Simulation summary

r²SCAN+rVV10 shifted to the HSE06 gap gives Cs4RbKAs2 (space group P-6m2) a refractive index in the long-wavelength limit of 2.66, a high-frequency dielectric constant of 7.07, a real part of the complex refractive index at 589 nm of 2.21, a long-wavelength birefringence of 0.047, a birefringence at 589 nm of 0.358 and an optical absorption edge at 1 μm⁻¹ (direct transitions only) of 0.97 eV.
r²SCAN shifted to the HSE06 gap gives Na<sub>2</sub>CdO<sub>2</sub> (space group P2<sub>1</sub>/c, monoclinic) a refractive index in the long-wavelength limit of 1.87, a high-frequency dielectric constant of 3.51, a real part of the complex refractive index at 589 nm of 2.03, a long-wavelength birefringence of 0.119, a birefringence at 589 nm of 0.120 and an optical absorption edge at 1 μm⁻¹ (direct transitions only) of 2.33 eV.
r²SCAN shifted to the HSE06 gap gives Ba<sub>2</sub>CrO<sub>5</sub> (space group C2/m, monoclinic) a refractive index in the long-wavelength limit of 2.02, a high-frequency dielectric constant of 4.10, a real part of the complex refractive index at 589 nm of 2.18, a long-wavelength birefringence of 0.059, a birefringence at 589 nm of 0.106 and an optical absorption edge at 1 μm⁻¹ (direct transitions only) of 2.44 eV.
r²SCAN+rVV10 shifted to the HSE06 gap gives NiAu2(NH3)2(CN)4 (space group C2/c) a refractive index in the long-wavelength limit of 1.96, a high-frequency dielectric constant of 3.84, a real part of the complex refractive index at 589 nm of 2.29, a long-wavelength birefringence of 0.293, a birefringence at 589 nm of 0.914 and an optical absorption edge at 1 μm⁻¹ (direct transitions only) of 2.20 eV.
r²SCAN+U shifted to the HSE06 gap predicts that MnSO3 (space group P21/c) has a refractive index in the long-wavelength limit of 1.75, a high-frequency dielectric constant of 3.06, a real part of the complex refractive index at 589 nm of 1.77, a long-wavelength birefringence of 0.071, a birefringence at 589 nm of 0.075 and an Abbe number of 45.
r²SCAN+rVV10 shifted to the HSE06 gap predicts that AgScSnTe3 (space group Cmcm) has a refractive index in the long-wavelength limit of 4.09, a high-frequency dielectric constant of 16.7, a real part of the complex refractive index at 589 nm of 5.18, a long-wavelength birefringence of 0.260, a birefringence at 589 nm of 0.409 and an optical absorption edge at 1 μm⁻¹ (direct transitions only) of 1.44 eV.
r²SCAN+rVV10 shifted to the HSE06 gap predicts that TlUH2Br8 (space group P-1, #2) has a refractive index in the long-wavelength limit of 1.92, a high-frequency dielectric constant of 3.68, a real part of the complex refractive index at 589 nm of 2.00, a long-wavelength birefringence of 0.084, a birefringence at 589 nm of 0.095 and an optical absorption edge at 1 μm⁻¹ (direct transitions only) of 3.16 eV.
r²SCAN shifted to the HSE06 gap gives Yb<sub>2</sub>(C<sub>2</sub>O<sub>4</sub>)(HPO<sub>3</sub>)<sub>2</sub>·4H<sub>2</sub>O (space group P-1, triclinic) a refractive index in the long-wavelength limit of 1.56, a high-frequency dielectric constant of 2.42, a real part of the complex refractive index at 589 nm of 1.57, a long-wavelength birefringence of 0.086, a birefringence at 589 nm of 0.089 and an Abbe number of 73.
r²SCAN shifted to the HSE06 gap predicts that AcMgOsO<sub>6</sub> (space group P312, trigonal) has a refractive index in the long-wavelength limit of 2.87, a high-frequency dielectric constant of 8.26, a long-wavelength birefringence of 0.574, a birefringence at 589 nm of 1.575 and an optical absorption edge at 1 μm⁻¹ (direct transitions only) of 1.31 eV.
r²SCAN+rVV10 shifted to the HSE06 gap gives Tl<sub>2</sub>CdBr<sub>4</sub> (space group Pbam, orthorhombic) a refractive index in the long-wavelength limit of 2.12, a high-frequency dielectric constant of 4.52, a real part of the complex refractive index at 589 nm of 2.21, a long-wavelength birefringence of 0.073, a birefringence at 589 nm of 0.088 and an Abbe number of 17.
r²SCAN shifted to the HSE06 gap gives La<sub>3</sub>TaO<sub>7</sub> (space group P-1, triclinic) a refractive index in the long-wavelength limit of 2.03, a high-frequency dielectric constant of 4.13, a real part of the complex refractive index at 589 nm of 2.07, a long-wavelength birefringence of 0.022, a birefringence at 589 nm of 0.023 and an Abbe number of 36.
r²SCAN shifted to the HSE06 gap predicts that SrAgIO<sub>6</sub> (space group P312, trigonal) has a refractive index in the long-wavelength limit of 2.23, a high-frequency dielectric constant of 4.99, a real part of the complex refractive index at 589 nm of 2.66, a long-wavelength birefringence of 0.395, a birefringence at 589 nm of 0.735 and an optical absorption edge at 1 μm⁻¹ (direct transitions only) of 2.17 eV.